We ran DFT-r2SCAN on rhombohedral Mg3NiTi4N8 (space group R-3m) and found that its shear modulus is 164 GPa and its Young's modulus (Y) is 396 GPa.
When triclinic AsTeSe2 (space group P1) is calculated with r2SCAN+rVV10, the shear modulus is 5.8 GPa, the Young's modulus (Y) is 14.4 GPa, the Poisson's coefficient ν is 0.23, the density is 4.70 g cm⁻³, the bulk modulus is 7.2 GPa and the universal anisotropy index (5G_V/GR + KV/KR − 6) is 4.0.
When tetragonal Zr2InAl2 (space group P4/mbm) is calculated with DFT-r2SCAN, the shear modulus is 68.4 GPa, the Young's modulus (Y) is 169 GPa, the Poisson's coefficient ν is 0.23, the density is 5.85 g cm⁻³, the bulk modulus is 106 GPa and the universal anisotropy index (5G_V/GR + KV/KR − 6) is 0.81.
When BiS2 (space group C2/m) is calculated with r2SCAN+rVV10, the shear modulus is 21 GPa and the Young's modulus (Y) is 52 GPa.